First-principles data

* TiNiP [Pnma, #62]: PBE bulk modulus 192 GPa
* zincite (ZnO), under 2 GPa pressure: PBEsol bulk modulus 156 GPa [measured: ZnO (zincite, P63mc) at ambient pressure: bulk modulus = 138.9 GPa (polycrystal, 298 K, isothermal, 99% dense, ultrasonic interferometry)]
* WNb<sub>3</sub> [P4/mmm, #123]: MACE-MPA-0 (machine-learned potential) bulk modulus 206 GPa
* rock-salt VC [Fm-3m, #225]: PET-OMAD-S (machine-learned potential) bulk modulus 284 GPa